Simulation summary

Zn in Ta at 800 K / r2SCAN / ΔG_seg (bulk → GB) -0.915 eV / segregation energy at the most favourable site -0.935 eV / ΔV per solute atom -3.460 Å³
Ru host with Re solute at T = 800 K / r2SCAN / ΔG_seg (bulk → GB) -0.053 eV / segregation energy at the most favourable site -0.050 eV / ΔV per solute atom 1.091 Å³
Ir host with Pb solute at T = 750 K / r2SCAN / ΔG_seg (bulk → GB) -1.292 eV / segregation energy at the most favourable site -1.812 eV / ΔV per solute atom 7.484 Å³
Ag in Rh at 800 K / r2SCAN / ΔG_seg (bulk → GB) -0.524 eV / segregation energy at the most favourable site -0.821 eV / ΔV per solute atom 3.095 Å³